Calculated properties

Within DFT-r2SCAN, stannite copper iron tin sulfide (Cu2FeSnS4) is found to have a vibrational entropy (50 K) of 30.4 J/(mol K), a vibrational entropy (100 K) of 85.6 J/(mol K), a vibrational entropy (200 K) of 182.4 J/(mol K), a vibrational entropy (298 K) of 251.2 J/(mol K), a vibrational entropy (600 K) of 384.0 J/(mol K) and a vibrational entropy (1000 K) of 484.8 J/(mol K).
Within DFT-r2SCAN, B2AsP [P-4m2, no. 115] is found to have a vibrational entropy (50 K) of 1.2 J/(mol K), a vibrational entropy (100 K) of 8.0 J/(mol K), a vibrational entropy (200 K) of 28.8 J/(mol K), a vibrational entropy (298 K) of 50.0 J/(mol K), a vibrational entropy (600 K) of 103.6 J/(mol K) and a vibrational entropy (1000 K) of 150.4 J/(mol K).
Au2Al [Pnma, no. 62] was studied in DFT-r2SCAN, where its vibrational entropy (50 K) equals 25.5 J/(mol K), its vibrational entropy (100 K) equals 57.3 J/(mol K), its vibrational entropy (200 K) equals 101.1 J/(mol K), its vibrational entropy (298 K) equals 129.0 J/(mol K), its vibrational entropy (600 K) equals 180.3 J/(mol K) and its vibrational entropy (1000 K) equals 218.1 J/(mol K).
Within DFT-r2SCAN, CeAu2Al2 [P4/nmm, no. 129] is found to have a vibrational entropy (50 K) of 32.0 J/(mol K), a vibrational entropy (100 K) of 78.0 J/(mol K), a vibrational entropy (200 K) of 146.0 J/(mol K), a vibrational entropy (298 K) of 191.5 J/(mol K), a vibrational entropy (600 K) of 275.5 J/(mol K) and a vibrational entropy (1000 K) of 339.0 J/(mol K).
Pr3Al4Si6 [P-3m1, no. 164] was studied in DFT-r2SCAN, where its vibrational entropy (50 K) equals 26 J/(mol K), its vibrational entropy (100 K) equals 99 J/(mol K), its vibrational entropy (200 K) equals 242 J/(mol K), its vibrational entropy (298 K) equals 351 J/(mol K), its vibrational entropy (600 K) equals 563 J/(mol K) and its vibrational entropy (1000 K) equals 725 J/(mol K).
P3N3Cl3F3 [Cmc2_1, no. 36] was studied in r2SCAN+rVV10, where its vibrational entropy (50 K) equals 52 J/(mol K), its vibrational entropy (100 K) equals 108 J/(mol K), its vibrational entropy (200 K) equals 200 J/(mol K), its vibrational entropy (298 K) equals 274 J/(mol K), its vibrational entropy (600 K) equals 439 J/(mol K) and its vibrational entropy (1000 K) equals 578 J/(mol K).
Within r2SCAN+U, PdCr2O6 [Pnnm, no. 58] is found to have a vibrational entropy (50 K) of 3.6 J/(mol K), a vibrational entropy (100 K) of 19.8 J/(mol K), a vibrational entropy (200 K) of 72.9 J/(mol K), a vibrational entropy (298 K) of 126.9 J/(mol K), a vibrational entropy (600 K) of 256.5 J/(mol K) and a vibrational entropy (1000 K) of 364.5 J/(mol K).
K2GeF6 (potassium fluorogermanate) [P-3m1, no. 164] was studied in DFT-r2SCAN, where its vibrational entropy (50 K) equals 26.1 J/(mol K), its vibrational entropy (100 K) equals 79.2 J/(mol K), its vibrational entropy (200 K) equals 171.9 J/(mol K), its vibrational entropy (298 K) equals 242.1 J/(mol K), its vibrational entropy (600 K) equals 384.3 J/(mol K) and its vibrational entropy (1000 K) equals 495.0 J/(mol K).